Calculated properties

Crystal; Space group; Case; Functional; Λ_median of heat-carrying phonons [nm]; Median heat-carrier speed [km/s]; Median relaxation time of heat-carrying phonons [ps]
Cu2CdSnTe2S2; Fmm2; at 300 K; r²SCAN+rVV10; 82; 1.8; 38